| Crystal | Symmetry | Theory | Result |
|---|---|---|---|
| NiPdF6 | R-3 | r²SCAN+U | conventional cell volume (hexagonal axes, Z = 3) 281.3 Å³ |
| Ca2PBr | R-3m | r²SCAN+rVV10 | volume of the conventional unit cell (hexagonal axes, 12 atoms) 319.7 Å³ |
| Lu2NiSi3 | C2221 | r2SCAN | unit cell volume 415.9 Å³; number of atoms in the cell 24; volume per atom 17.33 Å³ |
| IrGe4 | P3121 | r2SCAN | volume of the unit cell 262.7 Å³; number of atoms in the cell 15 |
| HfZr3Se8 | C2/m | r2SCAN | cell volume 625.9 Å³; number of formula units Z 2 |
| Sc4P3Se | Pm-3m | r2SCAN | cell volume V (8 atoms) 152.7 Å³ |
| LaAl3C3 | R3m | r2SCAN | unit cell volume (hexagonal axes) 285.0 Å³; number of atoms in the cell 21 |
| AgNdSe2 | P-421m | r²SCAN+rVV10 | unit cell volume (Z = 2) 209.4 Å³; volume per atom 26.17 Å³ |